Simulation summary

In the lab, unstrained Ga2O3 (α, corundum, R-3c) shows a band gap of 5.1 eV. We ran HSE06@PBE on alpha-Ga2O3 in R-3c (-1.2% uniaxial strain along [11-20]) and found that its calculated band gap Eg is 4.5 eV. In experiments on AlN (F-43m), the band gap is 5.34 eV (zincblende). When zincblende aluminum nitride is calculated with LDA, the calculated band gap Eg is 3.2 eV.